DFT results

## monoclinic SrGaUO5 (C2/c)
r²SCAN+U results
electric field gradient V_zz at Sr: 12.8 ×10²¹ V/m²
Sr-site field-gradient asymmetry parameter: 0.36
Sr NQCC (absolute value): 94.7 MHz
highest NQR transition frequency for Sr: 15.6 MHz
electric field gradient V_zz at Ga: 3.02 ×10²¹ V/m²
Ga-site field-gradient asymmetry parameter: 0.40

## rhombohedral LiSn2SeS3 (R-3m)
DFT-r2SCAN results
electric field gradient V_zz at S: -5.76 ×10²¹ V/m²
S-site field-gradient asymmetry parameter: 0.74
S NQCC (absolute value): 9.66 MHz
highest NQR transition frequency for S: 5.25 MHz